HSE run on Ba2InZrO6 (#123) finished: computed Eg (one spin channel) = 5.20 eV
HSE run on RaY2Mn2O7 (#139) finished: computed Eg (one spin channel) = 4.17 eV
HSE run on Ba4NiFe3O12 (#166) finished: computed Eg (one spin channel) = 2.49 eV
HSE run on BaMn3(BO3)4 (R32) finished: computed Eg (one spin channel) = 4.85 eV
HSE run on Ba3Mn2ScO9 (#164) finished: computed Eg (one spin channel) = 2.75 eV
HSE run on Sr2FeSnO6 (#123) finished: computed Eg (one spin channel) = 2.19 eV
HSE run on Tl2AgMnBr6 (#12) finished: computed Eg (one spin channel) = 4.12 eV